DFT results

1. SrTiO3–CaTiO3 heterointerface (substrate: NaNbO3(001)): a dielectric-dependent hybrid + spin-orbit coupling valence-band offset (first layer minus the second layer) 0.188 eV, computed bandgap of the first layer 3.48 eV, computed bandgap of the second layer 3.87 eV
2. Ge–HgxMg1−xS (x = 0.125) heterointerface (substrate: Ge(110)): HSE06 + spin-orbit coupling valence-band offset (first layer minus the second layer) 2.640 eV, computed bandgap of the first layer 0.716 eV, computed bandgap of the second layer 3.422 eV
3. Al0.125Ga0.875As/Ge on Ge(110): HSE06 + spin-orbit coupling valence-band offset (first layer minus the second layer) -0.673 eV, computed bandgap of the first layer 1.440 eV, computed bandgap of the second layer 0.716 eV
4. AlxGa1−xN (x = 0.125)–InxGa1−xN (x = 0.0625) heterointerface (substrate: GaN(0001)): HSE06 + spin-orbit coupling (remark: this method failed a lab check: barrier for holes) valence-band offset (first layer minus the second layer) -0.188 eV
5. LaxY1−xLuO3 (x = 0.5)–BaxPb1−xTiO3 (x = 0.5) heterointerface (substrate: PbSnO3(001)): a dielectric-dependent hybrid + spin-orbit coupling valence-band offset (first layer minus the second layer) -0.272 eV, computed bandgap of the first layer 6.440 eV, computed bandgap of the second layer 2.653 eV
6. InxAl1−xP (x = 0.6875)–Ge heterointerface (substrate: Ge(110)): HSE06 + spin-orbit coupling valence-band offset (first layer minus the second layer) -1.060 eV, computed bandgap of the first layer 2.003 eV, computed bandgap of the second layer 0.716 eV
7. β-(InxGa1−x)2O3 (x = 0.125)–β-AlInxGa1−xO3 (x = 0.25) heterointerface (substrate: β-Ga2O3(001)): a dielectric-dependent hybrid + spin-orbit coupling (remark: this method failed a lab check: barrier for holes) valence-band offset (first layer minus the second layer) 0.143 eV
8. Al0.875Ga0.125As0.0625Sb0.9375–Zn0.5Mg0.5S0.25Te0.75 heterointerface (substrate: GaSb(110)): HSE06 + spin-orbit coupling valence-band offset (first layer minus the second layer) 1.030 eV, computed bandgap of the first layer 1.441 eV, computed bandgap of the second layer 2.258 eV
9. GaAs1−xSbx (x = 0.6875)–CdS1−xSex (x = 0.1875) heterointerface (substrate: InP(110)): HSE06 + spin-orbit coupling valence-band offset (first layer minus the second layer) 1.85 eV, computed bandgap of the first layer 0.693 eV, computed bandgap of the second layer 1.91 eV
10. GaN–In0.0625Al0.5625Ga0.375N heterointerface (substrate: GaN(10−10)): HSE06 + spin-orbit coupling (remark: this method failed a lab check: barrier for holes) valence-band offset (first layer minus the second layer) 0.219 eV
11. Zn0.9375Mg0.0625Te/AlAs0.1875Sb0.8125 on AlAs0.1875Sb0.8125(110): HSE06 + spin-orbit coupling valence-band offset (first layer minus the second layer) -0.365 eV, computed bandgap of the first layer 2.007 eV, computed bandgap of the second layer 1.495 eV
12. SrSnO3–PbZrxHf1−xO3 (x = 0.25) heterointerface (substrate: PbZr0.25Hf0.75O3(001)): a dielectric-dependent hybrid + spin-orbit coupling valence-band offset (first layer minus the second layer) -1.387 eV, computed bandgap of the first layer 3.988 eV, computed bandgap of the second layer 3.499 eV